Calculations on 1L-SiH/1L-Sb<sub>2</sub>Te<sub>3</sub> with r2SCAN+rVV10 with HSE06 band edges yield an E<sub>c</sub>(top layer) - E<sub>c</sub>(bottom layer) of 1.80 eV.

Calculations on 1L-W<sub>0.75</sub>Mo<sub>0.25</sub>Te<sub>2</sub>/1L-HfSe<sub>2</sub> with r2SCAN+rVV10 with HSE06 band edges (remark: unreliable, as it has next to no gap) yield an E<sub>c</sub>(top layer) - E<sub>c</sub>(bottom layer) of 1.056 eV.

With r2SCAN+rVV10 with HSE06 band edges, we obtain for 1L-ZrS<sub>3</sub>/1L-GeI<sub>2</sub> an E<sub>c</sub>(top layer) - E<sub>c</sub>(bottom layer) of -1.023 eV.